Co3MnO8 [R-3m] / r2SCAN+U+rVV10 / θCW: -11 K
CsMnSbCl6 [P312] / r2SCAN+U+rVV10 / θCW: -1.6 K
Ba2CrNbS6 [C2/m] / r²SCAN / θCW: -132 K
Sr2Mn(OH)6 [P21/c] / r2SCAN+U / θCW: -5.8 K
Mn2VO4(OH) [Pnma] / r2SCAN+U / θCW: -47 K
Ti12Ga3Al [P4/mmm] / r²SCAN (remark: With all its spins parallel, the crystal lies 6.6 meV per spin above this order in r2SCAN, which is far less than in the model. So its spins don't follow the model, and none of these values can be relied on) / θCW: -138 K
Y5CoTe4 [I4/m] / r²SCAN / θCW: -314 K
Fr2LiMoF6 [Fm-3m] / r2SCAN+U / θCW: -1.5 K
NiGa2MoO6 [C2/c] / r2SCAN+U / θCW: -22 K
YMnFeO5 [Pbam] / r²SCAN / θCW: -213 K
FeSnSbO6 [P42nm] / r2SCAN+U / θCW: -72 K
Y2CrIr3 [R-3m] / r²SCAN (remark: With all its spins parallel, the crystal lies 25 meV per spin above this order in r2SCAN, which is far less than in the model. So its spins don't follow the model, and none of these values can be relied on) / θCW: -291 K
KNi2(SeO4)2(OH)·H2O [Cm] / r2SCAN+U / θCW: -5.2 K
KTl2TiCl6 [P-1] / r2SCAN+U+rVV10 / θCW: -0.50 K
Y2MgMnO6 [P21/c] / r2SCAN+U / θCW: 1.1 K
KMnCl3 [Pnma] / r2SCAN+U / θCW: 10 K [measured: KMnCl3 (phase not stated): Curie-Weiss temperature -74 K (fit between 18 and 300 C, magnetic susceptibility)]
BaCoSb2 [Cmcm] / r²SCAN (remark: With all its spins parallel, the crystal lies 38 meV per spin above this order in r2SCAN+rVV10, which is far less than in the model. So its spins don't follow the model, and none of these values can be relied on) / θCW: -341 K
KFeHfS3 [P21/m] / r²SCAN / θCW: -744 K
AgCrP2Se6 [C2] / r2SCAN+rVV10 / θCW: 78 K
W2RuB2 [Immm] / r²SCAN / θCW: 103 K
Li3CaCrN3 [R-3] / r²SCAN / θCW: 661 K
Na2Cr2TiSe6 [C2/m] / r²SCAN / θCW: 98 K
Rb2NaWF6 [Fm-3m] / r2SCAN+U / θCW: -1.2 K
Sr3Cr(BO3)3 [R-3] / r2SCAN+U / θCW: 6.2 K